Simulation summary

At the HISS level, MgSnSe2 (R-3m) (at 2 GPa) shows a computed band-gap energy of 0.47 eV. At the r2SCAN+rVV10 level, CeP2Se6 (P42/m, #84) shows a computed band-gap energy of 0.76 eV. According to TM, Y2RuFeZn (Imm2) has a computed band-gap energy of 0.00 eV. According to HSE06, K6PtAs2 (R-3m) has a computed band-gap energy of 0.36 eV. According to HSE06, RhCo5S8 (F-43m, #216) has a computed band-gap energy of 0.73 eV. According to r2SCAN, Ni3LaAs2 (C2/m, #12) has a computed band-gap energy of 0.00 eV. At the HSEsol level, Ta2PtSiGe (I4/m) shows a computed band-gap energy of 0.00 eV. According to r2SCAN, Sn4Na8O11 (P1, #1) has a computed band-gap energy of 1.66 eV. At the r2SCAN0 level, PbO (Fm-3m, #225) (on the lattice of BaO) shows a computed band-gap energy of 1.42 eV. Experiment gives unstrained PbO (phase not stated) a band gap of 2.0 eV. At the r2SCAN level, ZnMnLa2As2S2 (P-4m2, #115) (-0.5% biaxial strain in the (100) plane) shows a computed band-gap energy of 0.34 eV. At the HSE06 level, NiCo3Ti4 (Amm2, #38) shows a computed band-gap energy of 0.00 eV. According to PBEsol, Fe3Ta2Hf (P4/mmm, #123) (on the lattice of NbTa2Fe3) has a computed band-gap energy of 0.00 eV.